Ag2 Al1 Ga1 Se4 (I$\bar{4}$, tetragonal), Ag-on-Ga antisite by r2SCAN+rVV10 with HSE06 band edges => charge-state transition level (−1/−2) referenced to the VBM 1.21 eV, charge-state transition level (−1/−2) under the CBM 0.67 eV
O$_{62.5}$Al$_{25}$Hf$_{12.5}$ glass, P at the O position, avg. over sites by HSE06 (remark: this method failed its lab check; a learned potential made the glass) => charge-state transition level (+1/0) referenced to the VBM 3.46 eV, charge-state transition level (+1/0) under the CBM 2.27 eV, charge-state transition level (0/−1) referenced to the VBM 2.99 eV, charge-state transition level (0/−1) under the CBM 2.74 eV, charge-state transition level (+1/−1) referenced to the VBM 3.23 eV, charge-state transition level (+1/−1) under the CBM 2.50 eV
monoclinic hafnium dioxide, oxygen divacancy (V$_{O}$–V$_{O}$) by HSE06 (remark: at or just beyond a band edge in HSE06) => charge-state transition level (−3/−4) referenced to the VBM 5.92 eV, charge-state transition level (−3/−4) under the CBM -0.24 eV
antiperovskite Sr3SnO (Pm-3m), N on Sn's site by r2SCAN+rVV10 with HSE06 band edges (remark: further charges may be stable) => charge-state transition level (+1/0) referenced to the VBM 0.12 eV, charge-state transition level (+1/0) under the CBM 0.04 eV
S3 Sn1 Zr1 (Pnma, orthorhombic), native Zr interstitial by HSE06 (remark: further charges may be stable) => charge-state transition level (+4/+3) referenced to the VBM 0.69 eV, charge-state transition level (+4/+3) under the CBM 0.84 eV, charge-state transition level (+3/+2) referenced to the VBM 0.95 eV, charge-state transition level (+3/+2) under the CBM 0.58 eV, charge-state transition level (+2/+1) referenced to the VBM 1.39 eV, charge-state transition level (+2/+1) under the CBM 0.13 eV
Na3Tm2InSe6 (C2/m), Mn on In's site by HSE06 (remark: 4f levels left out) => charge-state transition level (+1/0) referenced to the VBM 0.34 eV, charge-state transition level (+1/0) under the CBM 1.86 eV, charge-state transition level (0/−1) referenced to the VBM 0.67 eV, charge-state transition level (0/−1) under the CBM 1.54 eV
Cs3 Pm1 Pr2 S6 (C2/m, monoclinic), Mg at the Pm position by r2SCAN+rVV10 with HSE06 band edges (remark: further charges may be stable; 4f levels left out) => charge-state transition level (+3/+1) referenced to the VBM 0.55 eV, charge-state transition level (+3/+1) under the CBM 2.45 eV, charge-state transition level (+1/−1) referenced to the VBM 0.80 eV, charge-state transition level (+1/−1) under the CBM 2.20 eV
ZnC$_6$H$_2$O$_4$N$_2$·2H$_2$O (P$\bar{1}$, triclinic), N vacancy by r2SCAN+rVV10 with HSE06 band edges (remark: further charges may be stable) => charge-state transition level (0/−1) referenced to the VBM 2.33 eV, charge-state transition level (0/−1) under the CBM 1.27 eV